Calculated properties

* Cu2ZnGeTe3S (Cm, no. 8): r2SCAN+rVV10 mean absorption cross section per unit volume of a small sphere in water at wavelengths from 400 to 700 nm 7.2 μm² per μm³